[HSE06] tetragonal Fr2NiF4 (space group I4/mmm, #139): unit cell volume = 367.7 Å³, number of formula units Z = 2, volume per atom = 26.26 Å³
[rVV10] trigonal HfPt2S4Se2 (space group P-3m1, #164): unit cell volume (Z = 1) = 194.7 Å³